formula; symmetry; system; functional; result
Ca2ScTaO6; No. 11; -; r2SCAN meta-GGA; "rms displacement along one axis at 298 K (Ca) 0.084 Å; rms displacement along one axis at 298 K (Sc) 0.063 Å; rms displacement along one axis at 298 K (Ta) 0.056 Å; rms displacement along one axis at 298 K (O) 0.081 Å"
C6H7Br2NO; No. 14; -; r2SCAN+rVV10 shifted to the HSE06 gap; "onset of direct absorption at 1 per μm 5.39 eV; calculated onset above band gap 0.26 eV; onset of direct absorption at 10 per μm 6.08 eV; direct absorption at 589 nm 0.00 per μm; efficiency of an ideal solar cell 0.5 μm thick by direct absorption 0.0 %"
CrMo2Te2Se4; Pc; -; r2SCAN+rVV10; "states at the Fermi level per eV per atom of its element (Cr 3d) 0.14; states at the Fermi level per eV per atom of its element (Mo 4d) 0.002; states at the Fermi level per eV per atom of its element (Te 5s) 0.002; states at the Fermi level per eV per atom of its element (Te 5p) 0.18; states at the Fermi level per eV per atom of its element (Se 4p) 0.00"
PdSnF6; No. 163; at 600 K; r2SCAN meta-GGA; "lattice thermal conductivity 2.1 W/(m K); isotopically pure lattice thermal conductivity 2.1 W/(m K); lattice thermal conductivity in 100 nm grains 1.8 W/(m K); lattice thermal diffusivity 0.72 mm²/s; isochoric heat capacity 2.87 MJ/(m³ K); heat capacity weighted anharmonic linewidth percent of frequency 7.0"